Within r2SCAN+rVV10, MnCuZnP2 in No. 8 is found to have a net magnetic moment of 0.00 μB/formula unit.
CaCu2Ga in No. 166 was studied in DFT-r2SCAN, where its net magnetic moment equals 0.00 μB per formula unit.
VPt3S3Se5 in No. 8 was studied in GAM (remark: another spin order may be lower), where its net magnetic moment equals 1.24 μB per formula unit.
Within optB86b-vdW+SOC, Ag2CdVTe4 in I-42m (remark: another spin order may be lower) is found to have a total magnetic moment per formula unit of 1.02 μB.
Within LDA+U, DyMn2Si2 in No. 139 (remark: other calculations of this phase find no net moment) is found to have a total magnetic moment of 7.67 μB/formula unit.
Within DFT-PBEsol, MnPt4Ni3 in I4/mmm is found to have a net magnetic moment of 5.58 μB/formula unit.
CsWB3O8 in No. 1 was studied in DFT-r2SCAN, where its net moment equals 0.00 μB/formula unit.
CaFe3Ti4O12 in No. 204 was studied in DFT-HSE06 (remark: the magnetic order is undecided), where its magnetic moment equals 0.00 μB/formula unit.
Within DFT-r2SCAN, Hf3ZnC2 in No. 194 is found to have a net magnetic moment per f.u. of 0.00 μB.
Ti2ReRu5Al4 in No. 164 was studied in DFT-r2SCAN, where its magnetic moment equals 0.00 μB per formula unit.
Ni3TeO6 in No. 146 was studied in PBE+U, where its total magnetic moment per formula unit equals 2.0 μB.
Hf2Mn3Ge in No. 166 was studied in DFT-r2SCAN, where its net magnetic moment per f.u. equals 1.65 μB.
Within DFT-r2SCAN, Zn3Sb4O6F6 in No. 217 is found to have a total spin moment of 0.00 μB per formula unit.
RbSr2I4Br in No. 140 was studied in r2SCAN+rVV10, where its magnetic moment equals 0.00 μB per formula unit.
CrCo2Ni2 in No. 12 was studied in DFT-r2SCAN (remark: doubtful; another spin order may be lower), where its total spin moment per formula unit equals 2.00 μB.
Cs2SiCl4 in No. 8 was studied in DFT-r2SCAN, where its net magnetic moment equals 0.00 μB/formula unit.
Co4Pd4PtCu4 in No. 87 was studied in DFT-PBEsol (remark: another spin order may be lower), where its magnetic moment equals 8.49 μB per formula unit.
antiperovskite Co3GaN was studied in DFT (LDA), where its total spin moment equals 1.78 μB per formula unit.
Within r2SCAN+rVV10, InSeCl in No. 156 is found to have a net moment per formula unit of 0.00 μB.
zinc-blende MnSb was studied in DFT-r2SCAN, where its total magnetic moment per formula unit equals 4.0 μB.
La2SnI2 in No. 166 was studied in rev-vdW-DF2, where its total magnetic moment equals 0.00 μB/formula unit.
Within AM05, Mn2As in No. 129 (remark: other calculations of this phase find no net moment) is found to have a total spin moment of 4.85 μB/formula unit.
IrRhCo8 in P3m1 was studied in DFT-PBE (remark: another spin order may be lower), where its net magnetic moment equals 14.11 μB/formula unit.
Within DFT-HSE06, Co2PtMn in No. 47 (remark: not the ground state) is found to have a total spin moment of 8.35 μB per formula unit.
Na4SiO4 in No. 2 was studied in DFT-HSE06, where its magnetic moment per formula unit equals 0.00 μB.
Within r2SCAN+rVV10+SOC, C5H10N2NiO8 in No. 2 (remark: another spin order may be lower) is found to have a total spin moment of 2.00 μB/formula unit.
Within DFT-PBEsol, AgMnTe2 in Cm is found to have a magnetic moment per formula unit of 0.00 μB.
SiC in No. 187 was studied in DFT-PBE, where its magnetic moment equals 0.00 μB per formula unit.
orthorhombic perovskite TmFeO3 was studied in HSE06+D3 (remark: in its own antiferromagnetic order; 4f moments left out), where its total magnetic moment equals 0.00 μB/formula unit.
Ba7Ga2Sb6 in No. 146 was studied in DFT-r2SCAN, where its total magnetic moment equals 0.00 μB per formula unit.
BeSi4S9 in No. 136 was studied in DFT-r2SCAN, where its net moment per formula unit equals 0.00 μB.
Within r2SCAN+rVV10, Ag2CuSeO4 in No. 69 is found to have a magnetic moment per formula unit of 0.00 μB.